{"formula": "GaAlCr2O6", "sg": "R3", "case": "temperature: 600 K", "xc": "r2SCAN+U", "size of cubic forces relative to harmonic forces in per cent for classical thermal motion": 17, "% of heat-carrying phonon scattering from 4ph processes": 6, "percentage of lattice thermal conductivity from wave-like tunnelling": 7}
{"formula": "γ-BIBO", "case": "temperature: 600 K", "xc": "r2SCAN meta-GGA", "size of cubic forces relative to harmonic forces in per cent for classical thermal motion": 14, "% of heat-carrying phonon scattering from 4ph processes": 10, "percentage of lattice thermal conductivity from wave-like tunnelling": 38}
{"formula": "Ba2ZnAs2", "sg": "Ibam", "case": "temperature: 600 K", "xc": "r2SCAN+rVV10", "size of cubic forces relative to harmonic forces in per cent for classical thermal motion": 29, "% of heat-carrying phonon scattering from 4ph processes": 10, "percentage of lattice thermal conductivity from wave-like tunnelling": 17}
{"formula": "HoSI", "sg": "Pmmn", "case": "at 300 K", "xc": "r2SCAN+rVV10", "size of cubic forces relative to harmonic forces in per cent for classical thermal motion": 19, "% of heat-carrying phonon scattering from 4ph processes": 22, "percentage of lattice thermal conductivity from wave-like tunnelling": 2}